When antisite Ge on the Mg sublattice in orthorhombic ordered MgGe$_{0.5}$Si$_{0.5}$N$_2$ [Pmn2$_1$] is calculated with r2SCAN with HSE06 band edges (remark: further charges may be stable), the transition level (+2/0) above E$_v$ is 3.04 eV and the transition level (+2/0) below E$_c$ is 0.93 eV. When the (100) orthorhombic Ba$_2$HoInSe$_5$ surface [Cmc2$_1$] (a half layer of Ba$_2$HoInSe$_5$ termination above Ba$_2$HoInSe$_5$) is calculated with r2SCAN+rVV10, the surface energy σ is 0.84 J m-2. When Cd4Zn3S6Se [R3m] (+1% biaxial strain in the (0001) plane) is calculated with HSE06, the computed energy gap is 1.74 eV. When orthorhombic RhPtAl$_2$ [Pmmm] is calculated with r2SCAN+SOC, the electronic DOS in a window of about ±0.2 eV centered on the Fermi energy is 0.284 states/eV per atom, the Fermi velocity averaged over the Fermi surface is 7.249 10⁵ m/s and the energy relative to the I4/mmm phase is 9.64 meV atom⁻¹. We ran HSE06 on monoclinic RbCuTiS$_3$ [P2$_1$/m] and found that its computed energy gap is 0.96 eV. When a randomly mixed alloy of Mg$_x$V$_{1-x}$S (x = 0.75) [Fm-3m] is calculated with r2SCAN, the average first-neighbour Mg–S interatomic distance is 2.59 Å and the average first-neighbour V–S interatomic distance is 2.56 Å. We ran r2SCAN+rVV10 on trigonal ordered Hg$_{0.2}$Cd$_{0.8}$Se [P3m1] and found that its Pugh ratio (K/G) is 3.95, its longitudinal sound velocity is 3.44 km/s, its speed of sound (transverse waves) is 1.50 km/s, its average speed of sound is 1.69 km/s, its Debye temperature is 165 K and its theoretical minimum κ$_L$ is 0.38 W/m·K. We ran r2SCAN+rVV10 on orthorhombic CsMnScS$_3$ [Cmcm] and found that its energy separation to the next valence band of the same spin is 0.00 eV. We ran r2SCAN on SrPtAs [P63/mmc] and found that its ω$_p$ is 4.8 eV, its root mean square electron velocity on the Fermi surface is 0.57 ×10⁶ m/s, its ω$_{log}$ is 9.6 meV, its Allen–Dynes root-mean-square phonon frequency ω$_2$ is 11 meV, its electron-phonon coupling constant λ times mean square phonon energy is 100 meV² and its energy below which phonons contribute 50% of the EPC constant λ is 8.9 meV. We ran r2SCAN with HSE06 band edges on Co on Mo's site in Sr2CaMoO6 [P21/c] and found that its triple acceptor level (-2/-3) above E$_v$ is 3.21 eV and its triple acceptor level (-2/-3) below E$_c$ is 0.57 eV. When monoclinic K$_3$Cr(CO$_3$)(PO$_4$) [P2$_1$/m] is calculated with HSE06, the computed direct band gap is 4.10 eV. We ran HSE06+SOC on hole transport in orthorhombic YAlTiO$_5$ [Pbam] (remark: The holes are so heavy that they may hop rather than move in bands, which the calculation assumes) and found that its Seebeck coefficient α for a doping density of 1e+18/cm³ at 900 K is 867 μV K⁻¹, its Seebeck coefficient α for a doping density of 1e+19/cm³ at 900 K is 669 μV K⁻¹, its Seebeck coefficient α for a doping density of 1e+20/cm³ at 900 K is 471 μV K⁻¹ and its Seebeck coefficient α for a doping density of 1e+21/cm³ at 900 K is 274 μV K⁻¹. When trigonal MnInMoF$_6$ [P-31c] is calculated with r2SCAN+SOC, the magnetocrystalline anisotropy energy per unit volume is 0.63 MJ/m³, the magneto-crystalline anisotropy energy E$_{MCA}$ is 0.31 meV per magnetic atom, the μ₀H_K is 2.7 T, the magnetic hardness parameter is 1.52, the theoretical (BH)_max is 68 kJ/m³ and the μ₀M_spin is 0.58 T. We ran SevenNet-l3i5 (machine-learned potential) on tetragonal Mo$_2$NbSi$_2$ [P4/mbm] and found that its lowest zone-center optical phonon frequency (negative if imaginary) is 52.13 1/cm. When cubic Ge(111) covered by tetragonal LaOF(101) is calculated with r2SCAN+rVV10, the work of separation is 1.21 J m-2, the shortest distance across the interface is 1.85 Å and the interface dipole Δ is -1.32 eV. When Cr6InSi [Pm-3] (-2% biaxial strain in the (001) plane) is calculated with r2SCAN, the density is 7.772 g/cm^3, the nearest-neighbor distance averaged over all atoms is 2.138 Å, the shortest center-to-vertex distance in the Si coordination polyhedron is 2.485 Å, the longest Si–neighbour distance in the first coordination sphere is 2.545 Å and the strain along the (001) plane normal is 1.349 %.